Task: estimate the PET-OMat-S (machine-learned potential) result for Na$_{2}$CdSiSeS$_{3}$ [Cm].
Answer: volume of the unit cell 359.1 Å³, number of formula units Z 2 and volume per atom 22.45 Å³

Task: estimate the PET-OMat-S (machine-learned potential) result for intermetallic SnCu [R$\bar{3}$m].
Answer: unit cell volume (hexagonal axes) 114.8 Å³ and number of formula units Z 3

Task: estimate the SevenNet-l3i5 (machine-learned potential) result for intermetallic Ta$_{2}$Ni$_{3}$Ir [R$\bar{3}$m].
Answer: conventional cell volume (hexagonal axes, Z = 3) 249.1 Å³ and volume per atom 13.84 Å³

Task: estimate the WC result for nickel indium antimonide (Ni$_{9}$InSb$_{2}$) [P$\bar{3}$m1].
Answer: unit cell volume (12 atoms) 150.3 Å³ and volume per atom 12.53 Å³

Task: estimate the PBEsol result for calcium iridium gallium oxide (Ca$_{2}$IrGaO$_{6}$) [C2/m].
Answer: cell volume V 224.8 Å³ and number of atoms in the cell 20

Q: What does PBEsol give for Chevrel phase Mo$_{6}$CaS$_{8}$?
A: The cell volume (hexagonal axes, Z = 3) is 801.6 Å³.

Task: estimate the r2SCAN result for Li$_{3}$Al$_{2}$(PO$_{4}$)$_{3}$ [P1].
Answer: unit cell volume 244.6 Å³ and number of formula units Z 1

Task: estimate the HSE06 result for Cs4SrH6 [R-3c].
Answer: conventional cell volume (hexagonal axes, 66 atoms) 1899 Å³

Task: estimate the SevenNet-0 (machine-learned potential) result for Hf$_{4}$SiP [I422].
Answer: volume of the conventional unit cell 219.2 Å³ and number of atoms in the cell 12

Q: What does rev-vdW-DF2 give for niobium(IV) sulfide [P6$_{3}$/mmc]?
A: The unit cell volume (12 atoms) is 226.1 Å³.

Task: estimate the HSE06 result for A15 Cr$_{3}$Ge.
Answer: volume of the conventional unit cell (8 atoms) 92.12 Å³

Task: estimate the PBEsol result for Ti₅MoCN₅ [P3m1, #156].
Answer: volume of the conventional unit cell (Z = 1) 113.7 Å³

Task: estimate the PBEsol result for palladium tin antimonide (PdSn$_{5}$Sb$_{4}$) [I4/mmm].
Answer: unit-cell volume (20 atoms) 529.0 Å³

Q: What does r2SCAN give for lead zirconium tin oxide (Pb$_{2}$ZrSnO$_{6}$) [P4/mmm]?
A: The unit cell volume is 138.8 Å³, the number of atoms in the cell is 10 and the volume per atom is 13.88 Å³.

Q: What does MACE-MPA-0 (machine-learned potential) give for tantalum tetratelluride [P4/mcc]?
A: The unit cell volume is 297.8 Å³ and the number of atoms in the cell is 10.

Q: What does HSE06+D3(BJ) give for Re$_{3}$S$_{3}$Se$_{2}$Te [Cm]?
A: The unit cell volume is 332.1 Å³ and the number of atoms in the cell is 18.

Q: What does r²SCAN+D3(BJ) give for lutetium lithium oxide (LuLiO$_{2}$) [P6$_{3}$/mmc]?
A: The conventional cell volume (Z = 2) is 112.2 Å³.

Task: estimate the PBEsol result for intermetallic Ti$_{2}$Pd$_{3}$ [C2/m].
Answer: cell volume 149.0 Å³ and number of formula units Z 2

Q: What does SCAN give for hafnium zirconium ruthenium nitride (Hf$_{2}$ZrRuN$_{4}$) [Pmmm]?
A: The volume of the conventional unit cell is 89.41 Å³, the number of atoms in the cell is 8 and the volume per atom is 11.18 Å³.

Q: What does r2SCAN give for Co4NiRh [P-6]?
A: The unit cell volume (Z = 1) is 67.68 Å³ and the volume per atom is 11.28 Å³.

Q: What does MACE-MPA-0 (machine-learned potential) give for TiHfZn4 [F-43m]?
A: The cell volume V is 377.3 Å³ and the number of atoms in the cell is 24.

Task: estimate the r2SCAN result for tantalum molybdenum tungsten carbide (Ta$_{2}$MoWC$_{3}$) [R3m].
Answer: cell volume V (hexagonal axes) 247.1 Å³, number of atoms in the cell 21 and volume per atom 11.77 Å³

Task: estimate the r2SCAN result for intermetallic Ca$_{4}$PdPt [P4/mmm].
Answer: volume of the conventional unit cell (Z = 1) 170.2 Å³ and volume per atom 28.36 Å³

Task: estimate the PBE result for ordered Hf$_{0.5}$Ti$_{0.5}$O$_{2}$ [P$\bar{3}$m1].
Answer: unit-cell volume 652.2 Å³ and number of atoms in the cell 24

Q: What does LDA give for TlAlPAs [P$\bar{4}$m2]?
A: The unit cell volume (Z = 2) is 194.1 Å³.

Task: estimate the PET-MAD-S 1.6 (machine-learned potential) result for intermetallic PtAu [P4/nmm].
Answer: unit cell volume 66.05 Å³ and number of formula units Z 2

Task: estimate the PET-OMAD-S (machine-learned potential) result for In2AlP3 [Imm2].
Answer: unit cell volume (Z = 2) 283.0 Å³

Task: estimate the MACE-MPA-0 (machine-learned potential) result for In$_{3}$GaP$_{3}$As [P3m1].
Answer: unit cell volume 208.0 Å³ and number of formula units Z 1

Q: What does r2SCAN give for lithium barium manganese arsenide (LiBaMn$_{2}$As$_{3}$) [Pmm2]?
A: The unit-cell volume is 161.6 Å³ and the number of atoms in the cell is 7.

Task: estimate the PBEsol result for lanthanum gold zinc antimonide (LaAuZnSb$_{2}$) [P3m1].
Answer: volume of the unit cell 134.2 Å³ and number of atoms in the cell 5

Q: What does LDA give for lithium lanthanum sulfide (Li$_{2}$LaS$_{3}$) [P$\bar{3}$m1]?
A: The conventional cell volume (Z = 1) is 114.9 Å³.

Task: estimate the PET-OMAD-S+D3(BJ) (machine-learned potential) result for cesium lanthanum indium iodide (CsLaIn$_{2}$I$_{6}$) [R3].
Answer: volume of the unit cell (hexagonal axes) 1316 Å³, number of formula units Z 3 and volume per atom 43.86 Å³